DFT results

tetragonal zirconium(II) hydride / r²SCAN / Drude plasma frequency: 3.7 eV / square root of the mean-square Fermi velocity: 0.53 ×10⁶ m/s / electron–phonon coupling-weighted log-average phonon energy ħω_log: 19 meV / Allen–Dynes root-mean-square phonon frequency ω2: 58 meV / Eliashberg function moment 2∫ω α²F(ω) dω: 740 meV² / median phonon energy weighted by α²F(ω)/ω: 16 meV
SiS2-type beryllium dichloride / r2SCAN and r2SCAN+rVV10 / clamped-ion dielectric permittivity ε(∞): 2.61 / ionic contribution to the dielectric constant: 1.01 / refraction index: 1.61 / birefringence Δn: 0.088 / below-bandgap Fresnel reflectance: 0.055 / electronic polarizability: 5.41 Å³ per formula unit; vs lab value: BeCl2 (phase not stated): refractive index = 1.719 (293 K)
Te in place of Si at the interface of TiSi(010) on Si(110), 1.59×10¹⁴ per cm² / r²SCAN (remark: the contact is strongly strained; an idealized interface; this method failed its lab check) / site energy w.r.t. the main interface site (substitutional, bulk-like Si): 2.53 eV / relative energy when substituting for Si in the 5th Si atomic layer (main interface site = 0): 2.45 eV / energy at the substitutional site in the third Si atomic layer relative to the main interface site: 1.81 eV / energy on the substitutional site in the first atomic layer of Si relative to the main interface site: 0.00 eV / energy change on moving the impurity from the main interface site to the Si site in the bulk of TiSi: 2.85 eV
Bi2TlO4F (C2/m, no. 12) / r²SCAN / calculated Eg^dir: 2.034 eV
Mo0.738Cr0.262Si2 (P6222, no. 180), configurationally random alloy / HSE / calculated direct gap Eg^dir: 1.17 eV / calculated bowing constant of the band gap: -0.11 eV
Ti3TaC4 (Pm-3m), (110) surface, ending in half a plane of Ti2C2 over TiTaC2 / r²SCAN / scalar surface stress ½ Tr f (positive if tensile): 0.7 N/m
Ba2FeRuO6 (Fm-3m, no. 225), at 300 K / r2SCAN+U / phonon frequency below which 50% of the heat is carried for a grain size of 100 nm: 104 cm-1 / phonon frequency below which 90% of the heat is carried for a grain size of 100 nm: 276 cm-1
trilithium heptaphosphide (P212121, no. 19) / r²SCAN / frequency of the most intense IR-active phonon: 301 cm-1 / IR intensity of the most intense mode: 311 km/mol / combined IR intensity of all vibrational modes: 2577 km/mol / maximum polar LO phonon wavenumber: 485 cm-1
C8H3Cl2CuNO4 (P21/c, no. 14) / HSE / largest magnitude of the magnetisation integrated over one Cu-centred atomic sphere: 0.78 μB
Ti2ZnGe3 (Amm2, no. 38) / r²SCAN / average volume per atom: 15.7 A^3/atom
CdAu2Br4 (I-42m, no. 121) / r2SCAN+rVV10 shifted to the HSE06 gap / refractive index for 589 nm light polarised normal to the c axis: 2.31 / refractive index along the c axis at 589 nm: 2.43
gamma-tin(II) fluoride (P41212, no. 92), 119Sn nuclear gamma resonance (NGR) spectrum / r²SCAN / Sn isomer shift relative to CaSnO3 or SnO2: 3.50 mm/s / quadrupole splitting ΔEQ of Sn: 1.84 mm/s / electric field gradient (EFG) Vzz at tin nuclei: -22.1 ×10²¹ V/m² / ηQ(Sn): 0.17
Ce3Cu3Sb4 (I-43d, no. 220) / HSE / calculated direct gap Eg^dir: 0.59 eV
Ba4Zn2Ga3 (C2/m, no. 12) / r²SCAN / Ga 4p electron count per atom (filled states): 3.0 / centre of gravity of the occupied Ga 4p states with respect to the Fermi energy: -2.07 eV
Na2PdF5 (C2/m, no. 12) / r2SCAN shifted to the HSE06 gap / calculated absorption onset relative to the band gap: 0.04 eV / absorption threshold for vertical transitions at α = 10 μm⁻¹: 3.02 eV / linear absorption coefficient (direct transitions, 589 nm): 0.00 per μm / ideal solar cell efficiency η (thickness L = 0.5 μm, direct absorption): 4.3 %
MnTiO4 (P4/m, no. 83) / r2SCAN+U / area-averaged γ of the equilibrium crystal shape (ECS): 0.87 J/m² / Wulff area ratio A_{hkl}/A_total for the dominant form: 42 % / Wulff shape flatness: 1 / crystal elongation from the Wulff construction: 1.78 / ECS sphericity: 0.89 / formation energy of a 5 nm nanoparticle: -2.428 eV atom⁻¹
In2Al5As4Bi3 (R3m, no. 160) / PET-OMat-S (machine-learned potential) / average volume per atom: 29.2 A^3/atom
Nd3SiN3 (P21/m, no. 11) / r²SCAN / average volume per atom: 16.9 A^3/atom
scandium(III) iodate (R-3, no. 148) / r2SCAN+rVV10 / C11: 91.5 GPa / C12: 30.8 GPa / C13: 22.4 GPa / C33: 56.0 GPa / C44: 21.2 GPa / C14: -2.1 GPa
BiAuS2 (P1, no. 1) / r2SCAN+rVV10 / shortest Au–S bond length: 2.28 Å / shortest Bi–S bond length: 2.64 Å
CsOH (Pnma), electrons / r2SCAN+SOC / absolute Seebeck coefficient S(T = 900 K) at doping level N = 1e+18 cm⁻³: -664 uV/K / absolute Seebeck coefficient S(T = 900 K) at doping level N = 1e+19 cm⁻³: -466 uV/K / absolute Seebeck coefficient S(T = 900 K) at doping level N = 1e+20 cm⁻³: -272 uV/K / absolute Seebeck coefficient S(T = 900 K) at doping level N = 1e+21 cm⁻³: -99 uV/K
Mn2Co3Al (Cmmm, no. 65) / GGA-PBEsol / DOS near EF (about ±0.2 eV): 0.432 states/eV per atom / spin polarisation in the vicinity of the Fermi level: 90.08 % / G_Hill: 118.6 GPa / E_Hill: 301.7 GPa / maximum spin magnetic moment on a single atom: 2.625 μB / Poisson's ratio (Voigt–Reuss–Hill average): 0.272
C10H10N4S (P-1, no. 2) / r²SCAN / r²SCAN bandgap excluding SOC: 2.36 eV
CuIn2 (P4/mmm, no. 123) / r2SCAN+rVV10 / average volume per atom: 20.7 A^3/atom
KTlHg2F8 (P2/m, no. 10) / r²SCAN / energy above the ground-state hull: 32 meV/atom / crystal binding energy relative to isolated atoms: 2.89 eV atom⁻¹ / ρ: 7.17 g/cm³ / ΔHf (incl. SOC): -1.963 eV atom⁻¹
cesium nitridotrioxoosmate(VIII) (Pnma, no. 62) / r²SCAN / electric field gradient (EFG) Vzz at cesium nuclei: -4.68 ×10²¹ V/m² / ηQ(Cs): 0.14 / Cs NQCC (absolute value): 0.389 MHz / highest Cs NQR frequency: 0.083 MHz / electric field gradient (EFG) Vzz at nitrogen nuclei: -2.96 ×10²¹ V/m² / ηQ(N): 0.13
A15 niobium metal / HSE / DOS near EF (about ±0.2 eV): 0.924 states/eV per atom
HfTi2O (021) surface (Cmmm, no. 65) / r2SCAN+rVV10 / surface formation energy: 2.36 J/m²
ZrFeAl3 (Pnma) / r²SCAN / logarithmic volume derivative of the magnetic moment: 1.53 / bulk modulus −V(∂P/∂V): 108 GPa
Sr2CoTaO6 (Fm-3m), interstitial H / r2SCAN with HSE06 band edges / E(+/0) - E_VBM: 2.98 eV / E_CBM - E(+/0): 1.00 eV
CuInAl (P4/nmm, no. 129) / r²SCAN / PDOS(EF) of copper 3d orbitals per eV per atom of Cu: 0.061 / PDOS(EF) of indium 5s orbitals per eV per atom of In: 0.060 / PDOS(EF) of indium 5p orbitals per eV per atom of In: 0.30 / PDOS(EF) of aluminum 3p orbitals per eV per atom of Al: 0.29
Hf4SiC2S (P-6m2) / r²SCAN / Im ε_inter at ħω = 3 eV: 11 / Im ε_inter at ħω = 5 eV: 7.8